First-principles data

We ran DFT-r2SCAN on Cs2FeCr(CN)6 (Fm-3m) and found that its magnetic moment is 2.00 μB/formula unit.
When RbCuS (P63/mmc) is calculated with DFT-r2SCAN, the magnetic moment is 0.00 μB/formula unit.
When scheelite-type potassium perruthenate is calculated with DFT-r2SCAN, the magnetic moment is 0.00 μB/formula unit.
When LaNdZr2O7 (Imma) is calculated with DFT-PBEsol (remark: other calculations of this phase find no net moment), the magnetic moment is 3.00 μB/formula unit.
We ran r²SCAN+D3 on B2 TiNi (Pm-3m) and found that its magnetic moment is 0.00 μB/formula unit.
We ran DFT-r2SCAN on CaAuBi (F-43m) and found that its magnetic moment is 0.00 μB/formula unit.
We ran rev-vdW-DF2 on BaN (C2/m) and found that its magnetic moment is 0.00 μB/formula unit.
We ran DFT-PBEsol on Y3Tc2Ge3 (Cmcm) and found that its magnetic moment is 0.00 μB/formula unit.
When Ca2YH7 (I4/mmm) is calculated with r²SCANh, the magnetic moment is 0.00 μB/formula unit.
When Tl4ZnCl6 (R-3c) is calculated with DFT-r2SCAN, the magnetic moment is 0.00 μB/formula unit.
When LaPt2Si (Cmcm) is calculated with DFT-PBE, the magnetic moment is 0.00 μB/formula unit.
We ran DFT-r2SCAN on K2Na2Zn3F10 (I4/mmm) and found that its magnetic moment is 0.00 μB/formula unit.